DFT results

According to DFT-r2SCAN, Pd4CoCu3O8 in R-3m (remark: another spin order may be lower) has a total spin moment per formula unit of 4.93 μB.
According to DFT-r2SCAN, rhombohedral AlIrO3 in R3c, #161 has a total spin moment per formula unit of 0.00 μB.
At the r²SCAN+D4 level, NH4HPCl3 in C2/m shows a total spin moment per formula unit of 0.00 μB.
According to DFT-r2SCAN, hexagonal Li11O6 in P63/mmc, #194 (remark: the magnetic order is undecided) has a total spin moment per formula unit of 1.00 μB.
At the PBE+U level, Eu4RuRh6Si6 in Im-3m (remark: another spin order may be lower) shows a total spin moment per formula unit of 27.34 μB.
At the DFT-r2SCAN level, monoclinic Cu2Ni2Fe5O12 in C2/m, #12 shows a total spin moment per formula unit of 30.00 μB.
According to DFT-r2SCAN, tetragonal Mn3Co4As in I4/mmm, #139 has a total spin moment per formula unit of 14.0 μB.
According to HSE06+D3, orthorhombic B2Se2S in Cmcm, #63 has a total spin moment per formula unit of 0.00 μB.
At the DFT-r2SCAN level, orthorhombic Mg2GaSbN4 in Pmn21, #31 shows a total spin moment per formula unit of 0.00 μB.
At the DFT-r2SCAN level, monoclinic MgFe4Ag3O8 in C2/m, #12 (remark: another spin order may be lower) shows a total spin moment per formula unit of 9.01 μB.
According to DFT-r2SCAN, MgTa2F12 in I41/amd has a total spin moment per formula unit of 0.00 μB.
According to DFT (LDA), FeCu2Pt in P4/mmm (remark: another spin order may be lower) has a total spin moment per formula unit of 3.42 μB.
At the r²SCANh level, K2Mo3O10 in C2/c shows a total spin moment per formula unit of 0.00 μB.
At the r²SCAN+rVV10 level, tetragonal La2CuSb4 in P-4m2, #115 shows a total spin moment per formula unit of 0.00 μB.
At the PBEsol+SOC level, orthorhombic Ti3NbC2N2 in Pmm2, #25 (remark: another spin order may be lower) shows a total spin moment per formula unit of 0.62 μB.
At the r²SCAN+rVV10 level, trigonal CaAu2Te2 in P-3m1, #164 shows a total spin moment per formula unit of 0.00 μB.
According to DFT-PBE, cubic KMn2F6 in Fm-3m, #225 has a total spin moment per formula unit of 9.0 μB.
At the DFT-r2SCAN level, orthorhombic Sc2SiTe in Cmcm, #63 shows a total spin moment per formula unit of 0.00 μB.
According to DFT-r2SCAN, trigonal BeB2N2 in P3m1, #156 has a total spin moment per formula unit of 0.00 μB.
At the DFT-r2SCAN level, orthorhombic VMnCo4Ge2 in Amm2, #38 shows a total spin moment per formula unit of 8.0 μB.
At the DFT-r2SCAN level, cubic Ba2RuH6 in Fm-3m, #225 shows a total spin moment per formula unit of 0.00 μB.
According to DFT-r2SCAN, monoclinic ThAu2Ge2 in C2/m, #12 has a total spin moment per formula unit of 0.00 μB.
According to DFT-r2SCAN, Ba2MoSnAs4 in P21 (remark: the magnetic order is undecided) has a total spin moment per formula unit of 1.79 μB.
According to DFT-r2SCAN, cubic Pb2Pa2O7 in Fd-3m, #227 has a total spin moment per formula unit of 0.00 μB.